First-principles data

Within the study of a defect in HSE06 (with r2SCAN+rVV10's lattice and size correction), the Sb_Te defect in GaTeI (Pnma) is found to have a HSE06 donor ionization energy of 1.97 eV, an acceptor transition level of the defect above the valence band maximum (HSE06) of 0.70 eV and a HSE06 depth of the defect's deepest level from the nearer band edge of 0.70 eV.
Within the study of a defect in HSE06 (in r2SCAN's lattice), the Ti_Mg defect in Bi2MgO4 (C2/m) is found to have a HSE06 donor ionization energy of 0.24 eV and an acceptor transition level of the defect above the valence band maximum (HSE06) of 3.07 eV.
The Sb_In defect in InAl2N3 (Cmc2_1) was studied in the study of a defect in HSE06 (with r2SCAN's lattice and size correction), where its HSE06 donor ionization energy equals 0.69 eV and its HSE06 depth of the defect's deepest level from the nearer band edge equals 0.86 eV.
Within the study of a defect in HSE06 (with r2SCAN's lattice and size correction), the V_S defect in Li4Cu2SbAsS8 (P-4) is found to have a HSE06 donor ionization energy of 2.04 eV and a distance of the deepest anion-vacancy transition level from the closest band edge in HSE06 of 0.40 eV.
The V_O defect in mercury titanate (P2_1/c) was studied in the study of a defect in HSE06 (on r2SCAN's structures), where its HSE06 donor ionization energy equals 1.62 eV and its distance of the deepest anion-vacancy transition level from the closest band edge in HSE06 equals 1.62 eV.